a Nb₄VSn₂(0001) slab in R3̄m, rhombohedral (13.1 Å thick film) was studied in PBEsol+DMFT, where its Sommerfeld coefficient γ equals 20.727 mJ/(mol K²).

Within r²SCAN+U, ordered Mg₀.₅Zn₀.₅MnO₃ in R3, rhombohedral is found to have a lattice vibrational entropy at 50 K of 2.5 J/(mol K), a lattice vibrational entropy at 100 K of 13.0 J/(mol K), a lattice vibrational entropy at 200 K of 44.0 J/(mol K), a lattice vibrational entropy at 298 K of 75.5 J/(mol K), a lattice vibrational entropy at 600 K of 148.0 J/(mol K) and a lattice vibrational entropy at 1000 K of 208.0 J/(mol K).

BaZrN₂ in P4/nmm, tetragonal was studied in DFT-PBEsol, where its lowest optical phonon frequency at Γ (imaginary shown as negative) equals 73.72 cm-1, its directionally averaged linear coefficient of thermal expansion (CTE) at 300 K equals 7.533 ppm/K, its Grüneisen constant γ at 300 K equals 1.269, its Cp at 300 K equals 82.88 J/(mol K) and its entropy (298.15 K) equals 103.20 J/(mol K).

Fr₂Cu₃FeF₁₂ in C2/m, monoclinic was studied in r²SCAN+U, where its energy above the convex hull equals 0.0 meV/atom, its electronic DOS g(EF) equals 0.10 per eV per atom, its bare electronic specific heat coefficient γ equals 4.3 mJ/(mol K²), its density ρ equals 5.52 g/cm3 and its ΔEf with SOC equals -2.328 eV/atom.